Computed values

We ran HISS on Mo2W5 (R-3m) and found that its density of states within about 0.2 eV of the Fermi level is 0.300 states/eV per atom.
When amorphous W70B18Nb12 is calculated with r2SCAN (remark: a learned potential made the glass; this method failed its lab check), the total thermal conductivity at 300 K is 5.21 W/(m K), the electronic thermal conductivity at 300 K is 4.65 W/(m K) and the vibrational thermal conductivity at 300 K is 0.56 W/(m K).
When Pd6S (P21/c) is calculated with r2SCAN, the volume is 15.2 Å³/atom.
We ran r2SCAN+SOC on Ta2W4Ru (R-3m) and found that its energy of formation is -0.11 eV/atom.
Measurements on BaBe2Si2O7 (barylite) find a density of 4 g/cm³. When BaBe2Si2O7 (Pmn21) is calculated with r2SCAN, the density is 4.01 g/cm³, the energy above competing phases is -39 meV/atom and the cohesive energy is 6.40 eV/atom.
We ran r2SCAN on a substitutional Ga impurity (Ge or Si site) at the Si0.75Ge0.25-on-Si(001) interface (0.84×10¹⁴ cm⁻²) (remark: the alloy is an ordered stand-in) and found that its segregation energy (from the interior of Si) is -0.11 eV and its segregation energy (from the interior of Si0.75Ge0.25) is 0.05 eV.
We ran r2SCAN on BaCu2Ga (R-3m) and found that its root mean square Fermi speed is 0.73 ×10⁶ m/s, its coupling weighted logarithmic mean phonon energy is 8.5 meV, its coupling weighted root mean square phonon energy is 11 meV, its lambda times mean square phonon energy is 63 meV², its phonon energy below which half of lambda lies is 7.7 meV and its highest phonon energy is 30 meV.
When NaAm3I8 (R-3m) is calculated with r2SCAN+rVV10, the resistivity times mean free path along worst axis is 752 ×10⁻¹⁶ Ω m² and the spin polarisation of current is 100 %.
We ran r2SCAN+U+rVV10 on Na4LiVI8 (Cmmm) and found that its net moment is 0.00 μB/atom.
We ran r2SCAN with HSE06 band edges on Se vacancy in Y3CuGeSe7 (P63) (site 6c at 0.09 0.57 0.75, in the growth that favours it most) (remark: further charges may be stable) and found that its formation energy with Fermi level in mid gap is 1.28 eV.
When substitutional tin on the indium site in CuInSeS (Cc) (at the chemical potential limit most favorable to the defect) is calculated with r2SCAN with HSE06 band edges (remark: further charges may be stable), the formation energy with Fermi level at valence band top (charge +1) is -0.23 eV.
We ran r2SCAN+rVV10 on AgPdO2 (P2/m) and found that its net moment is 0.00 μB/atom.
When Zn2Sn2Sb3As (C2) is calculated with r2SCAN+rVV10, the density is 5.69 g/cm³, the energy above competing phases is 11 meV/atom and the cohesive energy is 2.81 eV/atom.
We ran r2SCAN on Mn3Se2S2 (P-1) and found that its states at the Fermi level is 0.14 per eV per atom.
We ran HSE06 on YCuSTe (P21/c) and found that its calculated smallest direct gap is 1.183 eV and its hole mass (harmonic mean over directions) is 0.434 m_e.
When AgScSe2 (P-3m1) is calculated with r2SCAN+SOC (remark: The undoped crystal's own electrons and holes change the coefficient by 10 μV/K or more up to 10¹⁸ per cm³ at 900 K, and the second set's often at heavier doping and lower temperature too. Those values hang on the gap, and on giving electrons and holes the same relaxation time. r2SCAN usually makes a gap too narrow. HSE06 gives these bands a gap of 1.38 eV), the undoped conductivity over relaxation time (600 K) is 0.0013 ×10¹⁸ per Ω m s and the undoped conductivity over relaxation time (900 K) is 0.045 ×10¹⁸ per Ω m s.
We ran r2SCAN+rVV10 with HSE06 band edges on AgBr(100) on top of BaSe(100) and found that its valence offset (film less substrate) is 0.561 eV and its conduction offset (film less substrate) is -0.163 eV.
When Sr6AlRu2O12 (C2/m) is calculated with r2SCAN, the net moment is 0.00 μB/atom.
When copper on a lattice site in diamond (carbon) is calculated with r2SCAN with HSE06 band edges, the transition level above valence band (+2/+1) is 0.28 eV, the transition level below conduction band (+2/+1) is 5.02 eV, the transition level above valence band (+1/0) is 1.42 eV, the transition level below conduction band (+1/0) is 3.89 eV, the transition level above valence band (0/-1) is 2.55 eV and the transition level below conduction band (0/-1) is 2.75 eV.
When holes in ordered InAs0.5P0.5 (I-42d) is calculated with r2SCAN+SOC (remark: The undoped crystal's own electrons and holes change the coefficient by 10 μV/K or more up to 10¹⁸ per cm³ at 600 K and up to 10¹⁹ at 900 K, and the second set's often at heavier doping and lower temperature too. Those values hang on the gap, and on giving electrons and holes the same relaxation time. r2SCAN usually makes a gap too narrow. HSE06 gives these bands a gap of 0.88 eV), the Seebeck coefficient at 300 K (doping 1e+18 per cm³) is 467 μV/K, the Seebeck coefficient at 300 K (doping 1e+19 per cm³) is 275 μV/K, the Seebeck coefficient at 300 K (doping 1e+20 per cm³) is 120 μV/K and the Seebeck coefficient at 300 K (doping 1e+21 per cm³) is 45 μV/K.
We ran HSE06 on a pair made of fluorine in an interstitial position and substitutional nitrogen on the oxygen site in monoclinic zirconia (remark: N_O–F_i(0) can rearrange into a lower defect; N_O–F_i can rearrange into a lower defect) and found that its net spin moment (charge 0) is 0 μB.
We ran r2SCAN+rVV10 on Pm-3m CsPbBr3(100) on R-3m RbDyO2(0001) and found that its work of separation is 0.303 J/m², its shortest distance across is 3.35 Å and its interface dipole is 1.56 eV.
We ran r2SCAN on CaCu3Ir4O12 (Im-3) and found that its field gradient's asymmetry (O) is 0.66, its quadrupole coupling size (O) is 6.66 MHz and its highest NQR line (O) is 1.86 MHz.
We ran r2SCAN+D3(BJ) on a neutral phosphorus antisite on the mercury site in SrCaHgP2 (Cmc21) (30-site supercell, all Δμ = 0 relative to the elemental phases) and found that its defect formation energy is 1.68 eV.